First-principles data

With r2SCAN, we obtain for orthorhombic Zn5Ti2Si [Pbam] a permittivity at 633 nm (ε1) of 4.3 and a permittivity at 633 nm (ε2) of 20.
Calculations on monoclinic Ga2Ag6Mg [C2/m] with r2SCAN yield a permittivity at 633 nm (ε1) of -15 and a permittivity at 633 nm (ε2) of 13.
Calculations on tetragonal InRuTi2 [P4/mmm] with r2SCAN yield a permittivity at 633 nm (ε1) of 2.5 and a permittivity at 633 nm (ε2) of 35.
With r2SCAN, we obtain for orthorhombic Au2Mg3Sc [Pmc21] a permittivity at 633 nm (ε1) of -12 and a permittivity at 633 nm (ε2) of 19.
Calculations on triclinic Ni2Zr4H9 [P-1] with r2SCAN yield a permittivity at 633 nm (ε1) of 2.1 and a permittivity at 633 nm (ε2) of 17.
With r2SCAN, we obtain for tetragonal Ga2ZnMgCa [I-4m2] a permittivity at 633 nm (ε1) of 3.1 and a permittivity at 633 nm (ε2) of 24.
Calculations on hexagonal rhodium monoboride with r2SCAN yield a permittivity at 633 nm (ε1) of 9.2 and a permittivity at 633 nm (ε2) of 12.
Calculations on orthorhombic ZnNiLaCa [Amm2] with r2SCAN yield a permittivity at 633 nm (ε1) of -7.0 and a permittivity at 633 nm (ε2) of 18.